Q: What does r2SCAN+rVV10 give for Y6InSi2Te3 (space group C2/m)?
A: The E_f is -1.20 eV atom⁻¹.

Task: estimate the r²SCAN result for Tl3Mg2SbS6 (space group C2/m).
Answer: calculated band gap 0.19 eV

Task: estimate the DD-RSH-CAM result for the Te vacancy (V_Te) in Bi4SnTe7 (bismuth tin telluride) (space group P-3m1) (site 2d at 1/3 2/3 0.65) (remark: further charges may be stable).
Answer: transition level ε(+2/0) measured from the VBM 0.41 eV and transition level ε(+2/0) measured down from the CBM 0.25 eV

Q: What does r2SCAN's bands fitted to HSE06's (with spin-orbit coupling) give for Zn2AuInTe4 (space group Pmn21)?
A: The electronic band gap used (HSE06 hybrid functional, spin-orbit effects included) is 0.83 eV.

Task: estimate the r²SCAN result for Mn2CoPd (space group P4/mmm).
Answer: E_f -0.31 eV atom⁻¹

Task: estimate the r²SCAN result for D03 Fe3Co (space group Fm-3m) (at 300 K).
Answer: median phonon MFP for thermal transport 56 nm, κ-weighted median phonon speed 2.9 km s⁻¹ and κ-weighted median phonon relaxation time 17 ps

Q: What does r²SCAN give for SnGe3 (tin germanide) (space group R3m) (at 0.5 GPa)?
A: The V/N is 25.6 Å³/atom.

Q: What does r2SCAN+rVV10 give for C17H13BrN4O2S (space group P-1)?
A: The average Bader charge of C is 0.27 e, the average Bader charge of H is 0.14 e, the average Bader charge of O is -1.24 e, the average Bader charge of N is -1.03 e, the average Bader charge of S is 0.31 e and the average Bader charge of Br is -0.11 e.

Q: What does r2SCAN+rVV10 give for the (001) surface plane of Tl3SbS4 (space group P-1) (Tl-terminated, with S beneath)?
A: The mean in-plane tensile surface stress is 0.0 N/m.

Q: What does r2SCAN+U shifted to the HSE06 gap give for RbYMnWO6 (space group P21)?
A: The static index of refraction (electronic only) is 2.02, the electronic dielectric constant is 4.08, the index of refraction n for 589 nm light is 2.08, the birefringence in the long-wavelength limit is 0.090, the 589 nm birefringence is 0.123 and the Abbe number is 20.

Q: What does r2SCAN+rVV10 with HSE06 band edges give for zinc metagermanate (0001) deposited on cubic boron nitride (111)B?
A: The valence-band edge of ZnGeO3 above that of BN is -2.90 eV and the conduction-band edge of ZnGeO3 above that of BN is -4.23 eV.

Task: estimate the r²SCAN result for intermetallic Ti4Rh3Pt2 (space group C2/m).
Answer: elastic constant C11 279 GPa, elastic constant C12 186 GPa, elastic constant C13 152 GPa, elastic constant C22 258 GPa, elastic constant C23 155 GPa and elastic constant C33 251 GPa

Task: estimate the r2SCAN+rVV10 with HSE06 band edges result for rhombohedral germanium telluride (11-20) deposited on Sr3Sn2O7(100).
Answer: valence-band edge of GeTe above that of Sr3Sn2O7 3.11 eV and conduction-band edge of GeTe above that of Sr3Sn2O7 -0.314 eV

Q: What does r²SCAN give for Zr3CoSi3 (zirconium cobalt silicide) (space group C2/m)?
A: The bulk modulus B_0 is 156 GPa.

Q: What does r²SCAN give for intermetallic NiCu5Zn (space group Cm)?
A: The PDOS(E_F) of nickel 3d orbitals per eV per atom of Ni is 0.75, the PDOS(E_F) of copper 3d orbitals per eV per atom of Cu is 0.11 and the PDOS(E_F) of zinc 3d orbitals per eV per atom of Zn is 0.009.

Task: estimate the r²SCAN result for C14 Laves phase TiFe2 (space group P63/mmc).
Answer: nearest-neighbour Fe–Fe distance 2.39 Å and NN Ti–Fe separation 2.80 Å

Task: estimate the r2SCAN+rVV10 with HSE06 band edges result for a magnesium thioaluminate/molybdenum disulfide van der Waals heterostructure.
Answer: conduction-band edge of MgAl2S4 above that of MoS2 1.22 eV

Task: estimate the HSE06 result for K3LiAs2O7 (space group C2221).
Answer: calculated band gap 5.78 eV

Q: What does r²SCAN give for PtRuO4 (platinum ruthenium oxide) (space group Cmmm)?
A: The Pt 5d orbital occupancy per atom is 7.6, the E_F-referenced center of mass of the occupied Pt 5d partial DOS is -4.78 eV, the Ru 4d orbital occupancy per atom is 5.9, the E_F-referenced center of mass of the occupied Ru 4d partial DOS is -3.53 eV, the O 2p orbital occupancy per atom is 4.8 and the E_F-referenced center of mass of the occupied O 2p partial DOS is -5.03 eV.

Q: What does r2SCAN+rVV10 give for Cu2HgGeTeSe3 (space group Cm)?
A: The NN Cu–Se separation is 2.39 Å, the NN Ge–Se separation is 2.41 Å, the NN Cu–Te separation is 2.54 Å and the NN Hg–Se separation is 2.68 Å.

Task: estimate the r2SCAN+rVV10 result for Na4BaTe3 (sodium barium telluride) (space group R-3m).
Answer: crystal density 3.70 g/cm3, decomposition energy ΔE_d (compound minus competing phases) 4 meV/atom and cohesive energy 3.14 eV atom⁻¹

Task: estimate the HSE06 result for Hf3VTe8 (hafnium vanadium telluride) (space group R-3m).
Answer: calculated band gap 0.00 eV

Q: What does r²SCAN give for intermetallic SrPdCuAl5 (space group Imm2)?
A: The Pd 4d orbital occupancy per atom is 9.4, the E_F-referenced center of mass of the occupied Pd 4d partial DOS is -4.38 eV, the Cu 3d orbital occupancy per atom is 9.7, the E_F-referenced center of mass of the occupied Cu 3d partial DOS is -4.04 eV, the Al 3p orbital occupancy per atom is 2.3 and the E_F-referenced center of mass of the occupied Al 3p partial DOS is -3.39 eV.

Q: What does r2SCAN+rVV10 give for C17H11NdO11 (space group P-1)?
A: The average Bader charge of Nd is 2.37 e, the average Bader charge of H is 0.24 e, the average Bader charge of C is 0.51 e and the average Bader charge of O is -1.25 e.